When KOsOBr4 in C2/m is calculated with r²SCAN+rVV10, the gap slope with pressure is -39.0 meV/GPa, the calculated gap slope with log volume is 0.82 eV, the calculated least direct gap slope with log volume is 0.89 eV, the log moment slope with log volume is 0.43 and the hydrostatic bulk modulus is 21.0 GPa.

We ran r2SCAN on Nb2VO3 in P4mm and found that its shear modulus is 140 GPa and its Young's modulus is 350 GPa.

We ran the RPA on the spins' coupling (on r²SCAN+U's orbitals) on Ba3FeSbO7 in I4mm and found that its lead of parallel spins by the RPA is -143 meV per magnetic atom and its coupling across one anion by the RPA is -35.7 meV.

We ran HSEsol on BaV2O6·H2O in P212121 and found that its calculated band gap is 4.9 eV.

We ran r²SCAN and r²SCAN+rVV10 on Sr4BiPO in I4mm and found that its largest Pockels coefficient is 2.02 pm/V, its largest n3r is 40.2 pm/V and its largest n3r over the permittivity along the field is 2.94 pm/V.

When the (010) face of BaPt2Sn2 in P2_1/m (terminated by BaPt2Sn2 over BaPt2Sn2) is calculated with r2SCAN, the outer atoms move out from slab middle (Ba) is 0.05 Å.

We ran r2SCAN on Ti6Al2Ge in P-62m and found that its shear modulus is 63.3 GPa, its Young's modulus is 162 GPa, its Poisson ratio is 0.28, its density is 4.55 g/cm³, its hydrostatic bulk modulus is 120 GPa and its universal anisotropy index is 0.65.

When CsKMnI4 in P2_1/m is calculated with r²SCAN+U+rVV10, the electron density of states mass is 11 m_e, the effective density of conduction states at 300 K is 9.2e+20 per cm³, the distance to the next conduction band of its spin is 0.00 eV, the hole mass is 1.7 m_e, the hole density of states mass is 2.7 m_e and the effective density of valence states at 300 K is 1.1e+20 per cm³.